Compound; Space group; System; Method; Remark; net magnetic moment μ [μB/atom]
tetragonal Cs2KGeF7; P4/mbm, #127; -; r2SCAN meta-GGA; -; 0.00
trigonal TiVCr2C4; P-3m1, #164; -; r2SCAN meta-GGA; -; 0.00
monoclinic KCu3S2; C2/m, #12; -; DFT (PBE); -; 0.00
Sr3Ca3C6S2; P21; -; BEEF-vdW; -; 0.00
rhombohedral Li3FeZrN3; R3m, #160; -; r2SCAN meta-GGA; -; 0.00
tetragonal KZr2As2; I4/mmm, #139; -; r2SCAN meta-GGA; -; 0.00
BaMg(CO3)2; R-3m; -; HSE06 hybrid DFT; -; 0.00
hexagonal SrPd9P5; P6_3/mmc, #194; -; r2SCAN meta-GGA; -; 0.00
V2B2As; R-3m; -; DFT (PBE); -; 0.00
monoclinic HfIrSe4; P2/m, #10; -; r2SCAN meta-GGA; -; 0.00
K2Co2O5; R-3m; -; r²SCAN+U; -; 0.00
tetragonal RhAsO4; I4_1md, #109; -; r²SCAN+rVV10; -; 0.00
orthorhombic Tl2AlF5; Cmcm, #63; -; r2SCAN meta-GGA; -; 0.00
monoclinic BiGa(BO3)2; C2, #5; -; HSE06 hybrid DFT; -; 0.00
tetragonal NiCuH; P4/mmm, #123; -; r²SCAN+rVV10; -; 0.00
CsCl-type MnRh; -; (110) slab, 4.2 Å film; PW91; -; 2.05
cubic LaO2; Fm-3m, #225; -; DFT (PBE); -; 0.33
YRu2; P63/mmc; -; DFT (PBE); -; 0.00
half-Heusler YPdBi; F-43m; -; r2SCAN meta-GGA; -; 0.00
MgCd2MoO6; C2/m; -; r2SCAN meta-GGA; -; 0.00
orthorhombic BaWON2; Amm2, #38; -; r2SCAN meta-GGA; -; 0.00
cubic TbThPbBi; F-43m, #216; -; r²SCAN+rVV10; 4f moments left out; 0.17
U2PS; R-3m; -; r²SCAN+rVV10; -; 1.31
monoclinic Tl3BS3; P2_1/m, #11; -; r2SCAN meta-GGA; -; 0.00
tetragonal Mn2Ir4AlSb; P4/mmm, #123; -; r2SCAN meta-GGA; -; 0.00
orthorhombic Li2BeF4 (lithium tetrafluoroberyllate); Cmcm, #63; -; r2SCAN meta-GGA; -; 0.00
cubic Lu2NiZn; Fm-3m, #225; -; r2SCAN meta-GGA; -; 0.00
Cs2SnGeI6; Amm2; -; r²SCAN+rVV10; -; 0.00
monoclinic InSb2S4Cl; C2/m, #12; -; HSE06+D3; -; 0.00
orthorhombic Cr2C (dichromium carbide); Pnnm, #58; -; DFT (PBE); -; 0.00
rhombohedral Hf2Os3Sb2; R3m, #160; -; rev-vdW-DF2; -; 0.00
BPS3; P212121; -; r²SCAN+rVV10; -; 0.00